Within DFT (PBE), MnNb3O6 (Immm) is found to have a total moment μ_tot of 0.00 μB per formula unit.
Within DFT (PBEsol), Pr4GaGe3 (Pmm2) (remark: 4f moments left out) is found to have a total spin moment per formula unit of 0.00 μB.
CdGa2O4 (Cmcm) was studied in DFT (r2SCAN), where its magnetic moment per formula unit equals 0.00 μB.
Within DFT (PBEsol), ThIrSi (P63/mmc) is found to have a total magnetic moment per formula unit of 0.00 μB.